InAl$_3$P$_2$Sb$_2$ in P3m1, neutral vacancy on the Al sublattice (next to 4 Sb), 32-site supercell | HSE06 hybrid DFT (remark: doubtful) | net spin moment of the cell 0.500 μB | largest spin moment on one atom 0.062 μB
CdZn5S4Se2 in Pm, Bi substituting for Se (site 1 of 2), 1 in 4 | WC (remark: doubtful) | net spin moment of the cell 0.111 μB | largest spin moment on one atom 0.019 μB
inverse spinel nickel manganite in Imma, neutral vacancy on the O sublattice (next to 2 Mn and 2 Ni), 28-site supercell | BLYP | net spin moment of the cell 0.000 μB | largest spin moment on one atom 4.426 μB
Cu3Au-type CrPt$_3$, Cu atom occupying a Cr lattice site, substituted fraction x = 1/8 | HSE06 hybrid DFT (remark: doubtful) | net spin moment of the cell 23.21 μB
magnesium aluminate in I4$_1$/amd, Te atom occupying an Al lattice site, substituted fraction x = 1/8 | r2SCAN+rVV10 | net spin moment of the cell 1 μB | largest spin moment on one atom 0.376 μB
iron tetraboride in P6$_3$/mmc, O atom occupying a B lattice site (7-fold site), substituted fraction x = 1/32 | GGA-PBEsol (remark: doubtful) | net spin moment of the cell 3.222 μB | largest spin moment on one atom 0.494 μB
α-TeO2 in P41212, Re substituting for Te, 1 in 8 | r2SCAN meta-GGA | net spin moment of the cell 3 μB
AlSeO$_4$F in P-1, neutral vacancy on the Al sublattice (site 1 of 2), 28-site supercell | r2SCAN meta-GGA | net spin moment of the cell 3 μB | largest spin moment on one atom 0.539 μB
CaBiO$_3$ in R3, Sn atom occupying a Bi lattice site (site 1 of 2), substituted fraction x = 1/6 | MS1 | net spin moment of the cell 1 μB | largest spin moment on one atom 0.157 μB
BaCu$_3$O$_4$ in Cmmm, As atom occupying a Cu lattice site (site 2 of 2), substituted fraction x = 1/12 | optPBE-vdW (remark: doubtful: the moment doesn't fit the electron count, so bands are partly filled on this k-mesh) | net spin moment of the cell 2.304 μB | largest spin moment on one atom 0.423 μB
WAlO$_4$ in C2/m, Co atom occupying an Al lattice site, Co doping level: 25% | r2SCAN+rVV10 (remark: doubtful: the moment doesn't fit the electron count, so bands are partly filled on this k-mesh) | net spin moment of the cell 2.5 μB | largest spin moment on one atom 2.392 μB
beta-magnesium molybdate, Sb atom occupying a Mo lattice site (site 2 of 2), substituted fraction x = 1/4 | LAK | net spin moment of the cell 1 μB | largest spin moment on one atom 0.307 μB